Computed values

Formula & Symmetry & Method & Result \\
\hline
Ga6Se5S & P3m1 & HSE06+D3(BJ) & cell volume (12 atoms) 277.2 Å³ \\
CoGe2 & I4/mcm & DFT (r2SCAN) & unit cell volume 164.0 Å³; number of atoms in the cell 12 \\
actinium copper cadmium selenide (AcCuCdSe$_3$) & Cmcm, #63 & DFT (r2SCAN) & unit cell volume 574.6 Å³; number of formula units Z 4 \\
Nb2TiC3 & Immm & DFT (LDA) & unit-cell volume (Z = 2) 125.2 Å³; volume per atom 10.43 Å³ \\
MgNiC2 & P4/nmm & hybrid DFT (HSE06) & unit cell volume 81.97 Å³; number of atoms in the cell 8; volume per atom 10.25 Å³ \\
Sr4PbSe5 & I4/m & rev-vdW-DF2 & unit cell volume (Z = 2) 618.4 Å³ \\
strontium hafnium tin selenide (Sr$_2$HfSnSe$_6$) & P4mm, #99 & DFT-PBEsol & cell volume 286.2 Å³; number of atoms in the cell 10 \\
AuAlH4 & Cmmm & rev-vdW-DF2 & unit-cell volume (12 atoms) 133.5 Å³ \\
CdSiN2 & I-42d & DFT-PBEsol & volume of the conventional unit cell 188.2 Å³; number of formula units Z 4 \\
intermetallic Ca$_3$Zn & Pm$\bar{3}$m, #221 & DFT-PBEsol & volume of the conventional unit cell 124.2 Å³; number of formula units Z 1 \\
Ag$_2$RaGeS$_4$ & I$\bar{4}$2m, #121 & DFT (r2SCAN) & cell volume (16 atoms) 391.7 Å³ \\
Mg3Au4Zn & P4/mmm & DFT (r2SCAN) & cell volume V 136.2 Å³; number of atoms in the cell 8 \\
ZrWGeS$_6$ & P3m1, #156 & rVV10 & cell volume V 184.5 Å³; number of atoms in the cell 9 \\
tantalum tungsten carbide (Ta$_3$W$_2$C$_5$) & C2/m, #12 & PET-OMat-S (machine-learned potential) & conventional cell volume (20 atoms) 219.1 Å³ \\
lanthanum nickel zinc antimonide (La$_2$Ni$_4$ZnSb$_3$) & P$\bar{4}$m2, #115 & DFT (r2SCAN) & cell volume V 193.4 Å³; number of formula units Z 1; volume per atom 19.34 Å³ \\
MgSi2O5 & Ima2 & DFT (r2SCAN) & unit cell volume 771.8 Å³; number of formula units Z 8 \\
sodium silver aluminum fluoride (NaAgAl$_2$F$_8$) & P2$_1$/m, #11 & DFT (r2SCAN) & unit cell volume (24 atoms) 288.7 Å³ \\
calcium indium silicide (Ca$_2$InSi) & Amm2, #38 & DFT (r2SCAN) & volume of the conventional unit cell (8 atoms) 219.8 Å³ \\
intermetallic Rh$_2$ZnPdBi$_8$ & I4/mmm, #139 & DFT (r2SCAN) & conventional cell volume (Z = 2) 627.0 Å³; volume per atom 26.13 Å³ \\
intermetallic Cs$_2$PdBi$_2$ & P4/mmm, #123 & DFT-PBE & unit cell volume 949.0 Å³; number of formula units Z 4 \\
yttrium scandium aluminum nitride (Y$_2$Sc$_2$AlN$_5$) & R3m, #160 & DFT (r2SCAN) & volume of the conventional unit cell (hexagonal axes) 361.3 Å³; number of atoms in the cell 30 \\
SrZrNSF & Pmmn, #59 & DFT (r2SCAN) & cell volume (10 atoms) 177.0 Å³; volume per atom 17.70 Å³ \\
zirconium selenide (ZrSe$_5$) & Cmcm, #63 & r²SCAN+D3(BJ) & unit cell volume (24 atoms) 629.0 Å³ \\
W2GeSiO8 & P3m1 & DFT-PBEsol & unit cell volume 263.5 Å³; number of formula units Z 1 \\